DFT results

Fm-3m Ag (110)/R-3c RhF3 (10-14) by r²SCAN+rVV10 -> shortest distance across 2.27 Å, interface dipole -3.11 eV
P2_1/m Nb2Se3 (10-1)/R-3m BaTiF6 (10-10) by r²SCAN+rVV10 -> shortest distance across 2.36 Å, interface dipole 0.25 eV
P4/mmm PdHg (101)/Pnnm RuSb2 (110), coincidence cell 2 by r²SCAN+rVV10 -> shortest distance across 2.59 Å, interface dipole 0.290 eV
Pm-3m TiRe(100) on I-4 ZnIn2Te4(001), fit 2 by r²SCAN+rVV10 -> shortest distance across 2.67 Å, interface dipole -0.0173 eV
Fm-3m Cu (100)/Pnma Ca2Sn (001) by r²SCAN+rVV10 -> shortest distance across 2.73 Å, interface dipole 1.74 eV
P6_3/mmc PtSn (10-11)/Fm-3m NiO (100) by r²SCAN+rVV10 -> shortest distance across 2.15 Å, interface dipole 0.607 eV
P4_2/mnm TaO2 (100)/R-3m YOF (0001) by r²SCAN+rVV10 -> shortest distance across 2.03 Å, interface dipole 1.43 eV
P6/mmm LaZn5 (10-10)/P-62m CaAgAs (10-10) by r²SCAN+rVV10 -> shortest distance across 2.47 Å
P3_121 GeO2 (10-11)/F-43m BAs (110) by r²SCAN+rVV10 -> shortest distance across 1.40 Å
Fm-3m ZrN(100) on Pnma AlO2H(100) by r²SCAN+rVV10 -> shortest distance across 1.69 Å, interface dipole 0.182 eV
P4/mmm CoPt (001)/Fm-3m ZrO2 (111), coincidence cell 2 by r²SCAN+rVV10 -> shortest distance across 2.00 Å, interface dipole 0.308 eV
R-3m MoB2 (10-14)/Fm-3m AgBr (100) by r²SCAN+rVV10 -> shortest distance across 2.24 Å, interface dipole -0.28 eV
P6_3/mmc MoSe2 (0001)/Cmcm InPO4 (001) by r²SCAN+rVV10 -> shortest distance across 2.77 Å
I4/mmm MoSi2 (101)/I-42d CuInS2 (101) by r²SCAN+rVV10 -> shortest distance across 2.17 Å, interface dipole 0.36 eV
Fm-3m Pt (100)/I4/mmm Ba3In2O6 (001) by r²SCAN+rVV10 -> shortest distance across 2.10 Å, interface dipole 2.81 eV
P6_422 TaSi2 (10-11)/Cmc2_1 Rb2S3 (010) by r²SCAN+rVV10 -> shortest distance across 2.13 Å, interface dipole 1.09 eV
Pm-3m BaSnO3 (110)/Ia-3d Y3Al5O12 (110) by r²SCAN+rVV10 -> shortest distance across 1.76 Å
Pmmn RuB2 (001)/Pm-3m BaZrO3 (100) by r²SCAN+rVV10 -> shortest distance across 2.11 Å, interface dipole 0.07 eV
Fm-3m Pd(100) on I4/mmm Ba4As2O(001) by r²SCAN+rVV10 -> shortest distance across 2.44 Å, interface dipole 2.75 eV
Fm-3m ThN (100)/Pnma SrGd2O4 (001) by r²SCAN+rVV10 -> shortest distance across 2.39 Å, interface dipole 0.73 eV
R32 Ni3Se2 (10-11)/Imma Zn2SnO4 (001) [spinel (100)] by r²SCAN+rVV10 -> shortest distance across 1.96 Å
Pm-3m ScAl3(100) on P42/mnm TiO2(100) by r²SCAN+rVV10 -> shortest distance across 1.85 Å, interface dipole -1.75 eV
P6/mmm BaAg5 (0001)/P-42_1m AgYTe2 (001) by r²SCAN+rVV10 -> shortest distance across 2.80 Å, interface dipole -0.0157 eV
Fd-3m ScNi2 (100)/P3_121 GeO2 (10-11) by r²SCAN+rVV10 -> shortest distance across 1.92 Å
Fm-3m Ag(111) on F-43m BeS(110) by r²SCAN+rVV10 -> shortest distance across 2.62 Å, interface dipole 0.0602 eV
F-43m GaP (100)/P4_12_12 SiO2 (001) by r²SCAN+rVV10 -> shortest distance across 1.82 Å, interface dipole -1.89 eV
Pm-3m NiAl (110)/Fm-3m Na2S (111) by r²SCAN+rVV10 -> shortest distance across 2.42 Å, interface dipole 2.00 eV
P6_3/mmc Tm (0001)/P-3m1 Pd3P2S8 (0001) by r²SCAN+rVV10 -> shortest distance across 2.59 Å, interface dipole -1.62 eV
Fm-3m Cu (111)/Pnma Ca2SiO4 (100), coincidence cell 2 by r²SCAN+rVV10 -> shortest distance across 2.29 Å, interface dipole 2.62 eV
Fd-3m C(100) on Cmc21 Ca3Ti2O7(100) by r²SCAN+rVV10 -> shortest distance across 1.26 Å
F-43m VFeSb (100)/Fm-3m CoO (100) by r²SCAN+rVV10 -> shortest distance across 1.84 Å
P-6m2 TaN (10-11)/R3m MoS2 (0001) by r²SCAN+rVV10 -> shortest distance across 2.39 Å, interface dipole -0.81 eV